PuCl6 (space group R-3, #148) by r²SCAN+rVV10 -> distance to the convex hull 157 meV/atom, cohesive energy 3.09 eV/atom, density 3.88 g/cm^3, DFT+SOC formation energy -1.475 eV/atom
Sc2FePt3Si4 (space group P-4m2, #115) by DFT-r2SCAN -> resistivity × MFP, worst axis 41.5 ×10⁻¹⁶ Ω m²
Fr4KCl5 (space group Immm, #71) by r²SCAN+rVV10 -> mean atomic volume 41.2 A^3/atom
Rb5GeP3 (space group Pnma, #62) by r²SCAN+rVV10 -> effective mass of electrons along the crystallographic b axis 0.94 mₑ, electron mass parallel to the a-axis 0.94 mₑ, effective mass of electrons along the crystallographic c axis 2.1 mₑ
VCo2Si3 (space group R3m, #160), iron substituting for cobalt (next to 5 Si and 3 V), 1 in 8 by MACE-MPA-0 (machine-learned potential) -> energy of substitution 0.15 eV
YIr3P2 (space group C2/m, #12) by DFT-r2SCAN -> mean atomic volume 15.7 A^3/atom
Y6PtTe5 (space group C2/m, #12) by r²SCAN+rVV10 (remark: metallic, and in good metals electrons carry most of the heat) -> Pugh's ductility index (B/G) 1.51, speed of sound (longitudinal) 3.92 km s⁻¹, transverse wave speed cT 2.33 km s⁻¹, average sound velocity 2.58 km s⁻¹, Debye characteristic temperature 250 K, minimal lattice thermal conductivity (k_min) 0.51 W m⁻¹ K⁻¹
Cr8N (space group P42/mnm) by DFT-r2SCAN -> resistivity × MFP, worst axis 42.9 ×10⁻¹⁶ Ω m²